Calculated properties

compound & space group & system & method & surface ionisation energy [eV] \\
\hline
Sr6HfO8(2 1 0) & Fm-3m & O termination above Sr4O2, from the bulk band edges & HSE06 & 4.79 \\